Simulation summary

formula, space group, system, method, remark, interaction energy of the pair (negative for attraction) [eV]
trigonal C33 O2 Si35, No. 143, two widely spaced dopants, OFR2, doubtful: it includes the strain energy of another functional's geometry, 0.602
Mg2Pb4Se5I, P2/m, close pair, vdW-DF, "doubtful: the cells may differ in a second way, such as a distortion that only some of them made, so their differences needn't come from the stated change", -0.193